Computed values

Formula  Symmetry  Theory  Result
MgNi6In6  Immm  r2SCAN  energy above the convex hull 66 meV per atom; crystal binding energy relative to isolated atoms 3.54 eV atom⁻¹; D(EF) 0.40 per eV per atom; Sommerfeld parameter γ from the bare DOS at EF 12.3 mJ/(mol K²); calculated density 8.48 g/cm^3
CaRhSi  P4/nmm, tetragonal  PBEsol+DMFT  electronic specific heat coefficient Cel/T 3.318 mJ/(mol K²)
Ir₂In₉  P2₁/c, monoclinic  r2SCAN  energy above the convex hull 0.0 meV per atom; crystal binding energy relative to isolated atoms 3.47 eV atom⁻¹; D(EF) 0.26 per eV per atom; Sommerfeld parameter γ from the bare DOS at EF 6.8 mJ/(mol K²); calculated density 9.76 g/cm^3; formation energy per atom including spin-orbit coupling -0.206 eV atom⁻¹
FeAl₂  Fmmm, orthorhombic  PBEsol+DMFT  electronic specific heat coefficient Cel/T 16.959 mJ/(mol K²)